First-principles data

## Ni2NbSn in Fm-3m
B3LYP results
volume of the conventional unit cell: 240.0 Å³
number of atoms in the cell: 16

## MnV2S6 in C2/m, monoclinic
rVV10 results
volume of the conventional unit cell (Z = 2): 320.2 Å³
volume per atom: 17.79 Å³

## YHf2N3 in P63mc, hexagonal
PBEsol results
volume of the conventional unit cell (12 atoms): 146.4 Å³
volume per atom: 12.20 Å³

## LaFeSi in P4/nmm
SevenNet-l3i5 (machine-learned potential) results
volume of the conventional unit cell: 119.9 Å³
number of atoms in the cell: 6

## AgAl5S8 in F-43m, cubic
r²SCAN+rVV10 results
volume of the conventional unit cell (Z = 4): 1028 Å³

## cubic GeSe
revPBE results
volume of the conventional unit cell (8 atoms): 186.1 Å³

## ScNbCoRu in P4mm, tetragonal
r2SCAN results
volume of the conventional unit cell (Z = 1): 62.72 Å³

## Pb2ZrHfO6 in R3m, rhombohedral
LDA results
volume of the conventional unit cell (hexagonal axes): 419.7 Å³
number of formula units Z: 3

## Pt4CoNi5 in P4/mmm
LDA results
volume of the conventional unit cell (10 atoms): 120.6 Å³
volume per atom: 12.06 Å³

## Ca2Au2Pb in P4/mbm, tetragonal
PBE results
volume of the conventional unit cell (Z = 2): 258.4 Å³

## Hf6PtC4 in Cmcm, orthorhombic
r²SCAN+rVV10 results
volume of the conventional unit cell: 636.2 Å³
number of formula units Z: 4

## CsKRb2Li4Te4 in I4mm, tetragonal
r2SCAN results
volume of the conventional unit cell: 788.3 Å³
number of formula units Z: 2